With r²SCAN, we obtain for interstitial H in Y3Sc2Pt3 (P63/mcm) a binding energy for single-H insertion of 0.99 eV, a lattice volume expansion due to a single hydrogen interstitial of -2.3 Å³ and a H-induced change in net cell magnetic moment (one atom added) of 0.00 Bohr magnetons. With r²SCAN, we obtain for the H_i defect in CoY (P63/mmc) a binding energy for single-H insertion of 1.00 eV, a lattice volume expansion due to a single hydrogen interstitial of -1.7 Å³ and a H-induced change in net cell magnetic moment (one atom added) of 0.60 Bohr magnetons. Calculations on the H_i defect in Fe2Ti4As3 (Amm2) with r²SCAN yield a binding energy for single-H insertion of 0.10 eV, a lattice volume expansion due to a single hydrogen interstitial of 1.9 Å³, a H-induced change in net cell magnetic moment (one atom added) of 0.02 Bohr magnetons and a total moment difference M_tot(host) − M_tot(host + one H atom) of -0.02 Bohr magnetons.